Calculated properties

| Formula | Symmetry | System | Method | Remark | Result |
|---|---|---|---|---|---|
| Al2BP3 | No. 156 | at 1.5 GPa | PET-OMat-S (machine-learned potential) | - | direction-averaged lattice contribution to the thermal conductivity at 300 K 32.10 W/m-K; κL (⊥ c, 300 K) 31.89 W/m-K; κph ∥ c at 300 K 32.51 W/m-K; Tr(κL)/3 at 300 K with zero isotopic mass variance 32.22 W/m-K |
| TaAg3S3Se | No. 160 | - | HSE06 | - | atomic volume 29.5 Å^3/atom |
| Ru3W | No. 194 | - | vdW-DF-cx | - | calculated electronic band gap 0.00 eV |
| C15 Fe2Zr | - | - | rVV10 | - | C33 225 GPa; C44 81.7 GPa; C66 81.7 GPa |
| Al5MoNbTi | No. 123 | neutral vacancy on the aluminum sublattice (next to 6 Al, 2 Mo, 2 Nb and 2 Ti), 32-atom cell | r2SCAN | - | mean outward relaxation of the nearest neighbours around the defect -0.030 Å; greatest distance moved by any host atom 0.063 Å |
| VWNb2O8 | No. 65 | - | HSE06 | not the ground state; doubtful: it includes the strain energy of another functional's geometry | E_f -2.46 eV/atom |
| In3NiMg2 | No. 63 | - | r2SCAN | - | wavelength of the reflectance dip 690 nm; dip reflectivity R_dip 63 % |
| Sc2PdBaSe4 | No. 63 | - | r2SCAN | - | average electron effective mass 1.10 mₑ |
| KTmGeCl6 | P312 | - | HSE06 | 4f levels left out | calculated electronic band gap 5.05 eV |
| Sn2AgCuLa | No. 119 | - | r2SCAN | - | CIELAB lightness 77; CIELAB a* (+ red, − green) 0.00; color parameter b* 0.00; CIE 1976 a,b chroma 0.00 |
| ZnBeMgTe3 | No. 156 | - | PBEsol | - | softest optical mode frequency at q = 0 (negative if unstable) 34.37 1/cm; average ε∞ 7.319; direction-averaged lattice contribution to the thermal conductivity at 300 K 9.960 W/m-K; κL (⊥ c, 300 K) 11.26 W/m-K; κph ∥ c at 300 K 7.353 W/m-K; Tr(κL)/3 at 300 K with zero isotopic mass variance 10.49 W/m-K |
| zinc-blende InP | No. 216 | cadmium at the indium position next to magnesium at the indium position | HSE06 | the host may rearrange around Cd_In–Mg_In(0) | net spin magnetic moment ms at defect charge 0 0 μB |